Computed values

CuF₄Pd (#30) by r2SCAN+U => computed least direct gap 1.65 eV
BaCuInS3 (Cmcm) by DFT-r2SCAN => bulk over shear modulus 2.23, longitudinal sound speed 4.25 km/s, transverse sound speed 2.25 km/s, mean sound speed 2.51 km/s, Debye temperature 266 K, minimum lattice thermal conductivity 0.62 W/(m K)